MnSb2Te4 (space group C2/m) by r2SCAN+rVV10 → electron effective mass m_n* (density of states) 1.1 m_e, conduction-band effective DOS at 300 K 2.7e+19 cm^-3, energy offset of the next same-spin conduction band 0.03 eV, effective mass of a hole (m*_h) 0.78 m_e, density-of-states mass m_d* for holes 1.7 m_e, valence-band effective DOS at 300 K 5.6e+19 cm^-3
NaAlCrF6 (space group Imma) by r2SCAN+U → electron effective mass m_n* (density of states) 2.0 m_e, conduction-band effective DOS at 300 K 7.2e+19 cm^-3, energy offset of the next same-spin conduction band 0.31 eV, spin splitting between the conduction band edges 1.21 eV, effective mass of a hole (m*_h) 20 m_e, density-of-states mass m_d* for holes 13 m_e
InSbO4 (space group P21/c) by r²SCAN → electron effective mass m_n* (density of states) 0.22 m_e, conduction-band effective DOS at 300 K 2.6e+18 cm^-3, gap to the next-higher conduction band 3.11 eV, effective mass of a hole (m*_h) 6.7 m_e, density-of-states mass m_d* for holes 6.1 m_e, valence-band effective DOS at 300 K 3.8e+20 cm^-3
C24H28N2O6 (space group P-1) by r2SCAN+rVV10 → electron effective mass m_n* (density of states) 10 m_e, conduction-band effective DOS at 300 K 8e+20 cm^-3, gap to the next-higher conduction band 0.12 eV, effective mass of a hole (m*_h) 24 m_e, density-of-states mass m_d* for holes 9.6 m_e, valence-band effective DOS at 300 K 7.5e+20 cm^-3
Sr2OTe (space group P4/nmm) by r2SCAN+rVV10 → electron effective mass m_n* (density of states) 0.43 m_e, conduction-band effective DOS at 300 K 7e+18 cm^-3, gap to the next-higher conduction band 0.78 eV, effective mass of a hole (m*_h) 0.84 m_e, density-of-states mass m_d* for holes 2.4 m_e, valence-band effective DOS at 300 K 9.5e+19 cm^-3
CsRbBe2Br6 (space group C2/c) by r2SCAN+rVV10 → electron effective mass m_n* (density of states) 0.43 m_e, conduction-band effective DOS at 300 K 7e+18 cm^-3, gap to the next-higher conduction band 0.35 eV, effective mass of a hole (m*_h) 4.1 m_e, density-of-states mass m_d* for holes 6.3 m_e, valence-band effective DOS at 300 K 3.9e+20 cm^-3
Tl2AcSbTe4 (space group P2/m) by r2SCAN+rVV10 → electron effective mass m_n* (density of states) 0.22 m_e, conduction-band effective DOS at 300 K 2.6e+18 cm^-3, gap to the next-higher conduction band 0.16 eV, effective mass of a hole (m*_h) 0.29 m_e, density-of-states mass m_d* for holes 0.28 m_e, valence-band effective DOS at 300 K 3.6e+18 cm^-3
Ba4In2Te2Se5 (space group P4/mbm) by r2SCAN+rVV10 → electron effective mass m_n* (density of states) 6.5 m_e, conduction-band effective DOS at 300 K 4.2e+20 cm^-3, gap to the next-higher conduction band 0.00 eV, effective mass of a hole (m*_h) 1.3 m_e, density-of-states mass m_d* for holes 4.7 m_e, valence-band effective DOS at 300 K 2.6e+20 cm^-3